Calculations on ZrUCsTe5 (No. 51) with PBEsol+D3(BJ)-ATM yield a theoretical electronic band gap of 0.0 eV. With r2SCAN, we obtain for Cu6DyO8Cl (No. 225) (remark: 4f moments left out) a largest atomic magnetic moment of 0.53 Bohr magnetons, a magnetization of 0.12 T, a magnitude of the spin polarisation of the Fermi-level density of states of 97 % and an E(lowest non-FM order) − E(FM) of -6 meV per magnetic atom.